[r2SCAN+rVV10] Cs2CaPuCl6 (Fm-3m): Nv at room temperature = 2.6e+21 per cm³, splitting between the top valence band and the next same-spin band = 0.00 eV
[r2SCAN+rVV10] CoEr6Br10 (No. 2): Nv at room temperature = 7.5e+19 per cm³, splitting between the top valence band and the next same-spin band = 0.16 eV, energy separation between the spin-up and spin-down valence-band maxima = 0.13 eV
[r²SCAN] VNpBaO6 (No. 149): Nv at room temperature = 4.9e+19 per cm³, splitting between the top valence band and the next same-spin band = 1.03 eV, energy separation between the spin-up and spin-down valence-band maxima = 1.95 eV
[r2SCAN+U] BaCo2Si2O7 (C2/c): Nv at room temperature = 4.7e+20 per cm³, splitting between the top valence band and the next same-spin band = 0.00 eV, energy separation between the spin-up and spin-down valence-band maxima = 0.14 eV
[r2SCAN+U] Sn3Mn3Te2O16 (No. 8): Nv at room temperature = 2.4e+20 per cm³, splitting between the top valence band and the next same-spin band = 0.32 eV, energy separation between the spin-up and spin-down valence-band maxima = 1.18 eV
[r²SCAN] RuCuCa2O6 (No. 14): Nv at room temperature = 5.3e+19 per cm³, splitting between the top valence band and the next same-spin band = 0.09 eV, energy separation between the spin-up and spin-down valence-band maxima = 0.49 eV
[r2SCAN+U] MoInO4 (No. 65): Nv at room temperature = 6.1e+19 per cm³, splitting between the top valence band and the next same-spin band = 1.30 eV, energy separation between the spin-up and spin-down valence-band maxima = 0.98 eV
[r2SCAN+U] VMnSbO6 (No. 60): Nv at room temperature = 2.1e+20 per cm³, splitting between the top valence band and the next same-spin band = 0.00 eV, energy separation between the spin-up and spin-down valence-band maxima = 1.69 eV